DFT results

Within PBEsol, the (10-10) face of trigonal LiGaPb$_2$O$_6$ (lithium gallium lead oxide) in P-31m, No. 162 (14.0 Å thick) is found to have a surface ionization potential (IP) of 6.4 eV.
Within r2SCAN, spinel Yb$_2$MgS$_4$(110) (top layer YbS$_2$, then YbMgS$_2$, from the bulk band edges) is found to have a surface ionization potential (IP) of 5.2 eV.
monoclinic In$_4$GaPSb$_4$(010) in Cm, No. 8 (8.9 Å thick) was studied in PBEsol, where its surface ionization potential (IP) equals 4.7 eV.
Within HSE06, the (10-11) face of rhombohedral Mg$_3$Ga$_2$S$_6$ (magnesium gallium sulfide) in R3, No. 146 (top layer half a layer of Ga, then S, from the bulk band edges) is found to have a surface ionization potential (IP) of 7.2 eV.
Within r2SCAN, the (001) surface of LaRhO3 in Pnma (ending in 2 O over O, from the bulk band edges) is found to have a surface ionization potential (IP) of 4.5 eV.
Within HSEsol, a sheet of TiSnPtS6 in Cm (1 layer) is found to have a surface ionization potential (IP) of 6.8 eV.
orthorhombic lithium peroxide(110) in Pnma, No. 62 (7.9 Å thick) was studied in r2SCAN+rVV10, where its surface ionization potential (IP) equals 4.8 eV.